DFT results

compound & space group & theory & result \\
\hline
TaCr2 & No. 194 & HSE06 & unit-cell volume (12 atoms) 161.9 Å³ \\
L12 CrPt3 & Pm-3m & vdW-DF2 & cell volume (Z = 1) 66.68 Å³; volume per atom 16.67 Å³ \\
VWS2Te2 & No. 156 & rVV10 & volume of the conventional unit cell (6 atoms) 133.5 Å³; volume per atom 22.26 Å³ \\
Sc2FeCoRh2 & No. 12 & PET-OMat-S (machine-learned potential) & conventional cell volume (12 atoms) 183.9 Å³; volume per atom 15.33 Å³ \\
CoGe & No. 166 & PBEsol & unit cell volume (hexagonal axes, Z = 3) 73.98 Å³ \\
Si2CGe & P-4m2 & r2SCAN & unit-cell volume 120.7 Å³; number of formula units Z 2; volume per atom 15.08 Å³ \\
CsCl-type AuMg & - & MS2 & cell volume (Z = 1) 34.67 Å³ \\
TaRuGe & No. 187 & PBEsol & volume of the unit cell (Z = 1) 45.17 Å³; volume per atom 15.06 Å³ \\